Computed values

Formula & Symmetry & System & Method & Remark & Result \\
\hline
tetragonal Mn1 Nb4 Te4 & P4/m & - & DFT (r2SCAN) & - & modulus of elasticity in shear 8 GPa; E-modulus 21 GPa \\
tetragonal Cu2 In1 Zr2 & P4$_2$/mnm & - & DFT (r2SCAN) & - & single-crystal elastic constant C11 193 GPa; single-crystal elastic constant C12 86.1 GPa; single-crystal elastic constant C13 90.2 GPa; single-crystal elastic constant C33 191 GPa; single-crystal elastic constant C44 76.0 GPa; single-crystal elastic constant C66 72.9 GPa \\
orthorhombic trisilver phosphate (Ag$_3$PO$_4$) & Pmn2$_1$ & - & DFT (r2SCAN) & - & V$_{zz}$(P) -0.60 ×10²¹ V/m²; EFG asymmetry parameter η at the P site 0.29 \\
monoclinic S6 Y5 & C2/m & - & r2SCAN+rVV10 & - & minimum plasma energy over polarizations 3.99 eV; E$_p$,mid/E$_p$,max of the three principal plasma energies 0.88; solar-weighted absorptance of a planar surface 47 %; T$_{vis}$ (daylight, 10 nm thick film) 89 %; −ε′/ε″ (633 nm) 1.23; reflectance at 633 nm 53 % \\
cubic La1 Ni1 Si1 & P2$_1$3 & - & DFT (r2SCAN) & - & La-5d N(E$_F$) per eV per La atom 1.06; La-4f N(E$_F$) per eV per La atom 0.12; Ni-3d N(E$_F$) per eV per Ni atom 0.62; Si-3p N(E$_F$) per eV per Si atom 0.55 \\
monoclinic Ge1 N4 Si1 Zn2 & P2$_1$ & point defect C$_{N}$, site 2a at 0.44 0.87 0.39 & r2SCAN with HSE06 band edges & - & unpaired-spin count for q = +3 0.00; unpaired-spin count for q = +1 0.00; unpaired-spin count for q = 0 1; unpaired-spin count for q = -1 0.00 \\
tetragonal Pd4 Pt1 Sb3 Sr2 & P$\bar{4}$m2 & - & DFT (r2SCAN) & - & V$_{zz}$(Sr) -0.99 ×10²¹ V/m²; EFG asymmetry parameter η at the Sr site 0.35; Sr quadrupolar coupling constant C$_Q$ (absolute value) 7.29 MHz; highest NQR transition frequency for Sr 1.20 MHz \\
Er2MgSe4 & Fd-3m & - & r2SCAN+rVV10 & - & modulus of elasticity in shear 21.7 GPa; E-modulus 58.1 GPa; Poisson ratio (ν) 0.34; crystallographic density D$_x$ 5.91 g/cm^3; bulk modulus −V(∂P/∂V) 60.5 GPa; universal elastic anisotropy index 0.60 \\
trigonal C1 Hf2 & P$\bar{3}$m1 & - & hybrid DFT (HSE06) & - & frequency of the lowest Γ-point optical mode (negative values denote imaginary frequencies) 128.9 cm-1 \\
LiAg2TaSe4 & I-4 & -4.5% uniaxial strain along [100], other dimensions held & DFT (r2SCAN) & - & strain energy E$_s$ 9.260 meV per atom; uniaxial stress (tension positive) -2.548 GPa \\
LiBaInF6 & P-31c & - & DFT (r2SCAN) & - & electron eff. mass (ab plane) 0.62 m₀; electron effective mass along c 0.65 m₀ \\
SrSnO3 & Imma & Sn on Sr's site & hybrid DFT (HSE06) & further charges may be stable; The perfect crystal gains by a distortion that a defect or a carrier set off in another calculation, so it is probably unstable at 0 K, and these numbers are for the undistorted form & (2+/0) thermodynamic transition level above the valence band edge 2.37 eV; (2+/0) thermodynamic transition level below the conduction band edge 1.10 eV \\
layered perovskite dirubidium manganese tetrafluoride & - & - & r2SCAN+U shifted to the HSE06 gap & - & direct optical absorption onset E$_{onset}$ at 1 μm⁻¹ 6.63 eV; computed energy difference ΔE (absorption onset minus band gap) 1.69 eV; direct optical absorption onset E$_{onset}$ at 10 μm⁻¹ 7.75 eV; optical absorption coefficient for vertical transitions at a wavelength of 589 nm 0.00 per μm; ideal solar cell efficiency η (thickness L = 0.5 μm, direct absorption) 0.0 % \\
orthorhombic Ge3 Sn1 Sr3 & Cmcm & - & DFT (r2SCAN) & - & ε′(633 nm) 7.7; optical dielectric constant (imaginary part, 633 nm) 17 \\
OsI2F2 & Cmmm & - & r2SCAN+rVV10 & - & Os–F nearest-neighbor distance 1.91 Å; Os–I nearest-neighbor distance 2.68 Å \\
monoclinic Cd2 Hg2 Mg1 Te5 & C2 & point defect V$_{Te}^{0}$, Te-rich & DFT (r2SCAN) & - & defect formation enthalpy ΔH$_f$ 1.9 eV \\
Cu2CdGeSe3S & Cm & - & DFT (r2SCAN) & - & effective mass of electrons 0.08 m₀ \\
Sr5SeS3Te & Cm & - & BEEF-vdW & - & hole effective mass m$_h$* harmonically averaged over directions 0.534 m₀; energy relative to the composition-weighted average of Sr$_5$Se$_4$Te and Sr$_5$S$_4$Te in their I4/m forms 3.488 meV per atom \\
Li8Th3ZrTe12 & P2 & (001) surface & DFT (r2SCAN) & - & surface energy per unit area 0.2 J m⁻² \\
trigonal Ca1 Cl6 Rb1 Rh1 & P312 & - & r2SCAN+rVV10 shifted to the HSE06 gap & - & long-wavelength refractive index 1.75; electronic dielectric constant 3.05; refractive index at 589 nm 1.79; optical birefringence (λ → ∞) 0.013; birefringence Δn at 589 nm 0.017; V$_d$ 24 \\
cubic Br6 Cs2 Na1 Nd1 & Fm$\bar{3}$m & - & r2SCAN+rVV10 & - & n-type DOS effective mass 3.9 m₀; effective density of states for electrons at T = 300 K 1.9e+20 per cm³; energy separation between the two lowest conduction bands 0.00 eV; hole effective mass 1.9 m₀; density-of-states mass m$_d$* for holes 7.3 m₀; N$_V$ (300 K) 4.9e+20 per cm³ \\
monoclinic Ag1 Sb1 Se3 & C2/m & - & r2SCAN+rVV10 & - & computed band gap in the presence of spin-orbit coupling 0.00 eV \\
monoclinic Ca1 Na3 O6 Tl2 & C2/m & - & DFT (r2SCAN) & - & O spin moment magnitude (with SOC) 0.16 μB; total spin moment (SOC included) 1.00 μB per formula unit \\
orthorhombic Cu1 Ga2 Sr1 & Cmcm & - & DFT (r2SCAN) & - & 3d-projected electron count per Cu site in the occupied bands 9.7; copper 3d band centre (filled states only, Fermi level at zero) -3.50 eV; 4s-projected electron count per Ga site in the occupied bands 1.3; gallium 4s band centre (filled states only, Fermi level at zero) -6.14 eV; 4p-projected electron count per Ga site in the occupied bands 2.6; gallium 4p band centre (filled states only, Fermi level at zero) -2.64 eV \\